Computed values

Within DFT-r2SCAN, HoBeSi [No. 129] is found to have an average formation energy E_f for a vacancy set of 1.42 eV.

Sr₂MgAg₂ [No. 15] was studied in DFT-r2SCAN, where its average formation energy E_f for a vacancy set equals 1.02 eV.

Within DFT-r2SCAN, Sc₂OsSi₂ [No. 12] is found to have an average formation energy E_f for a vacancy set of 2.37 eV.

Zr₂Mn₂FeSi [No. 63] was studied in DFT-r2SCAN, where its average formation energy E_f for a vacancy set equals 2.74 eV.

Ti₂Si [No. 62] was studied in DFT-r2SCAN, where its average formation energy E_f for a vacancy set equals 2.03 eV.

Within DFT-r2SCAN, MnRh₆In₅ [No. 65] is found to have an average formation energy E_f for a vacancy set of 1.01 eV.